Simulation summary

orthorhombic MgAu6Al5 [Cmmm] | r2SCAN | cell volume V: 390.7 Å³ | number of atoms in the cell: 24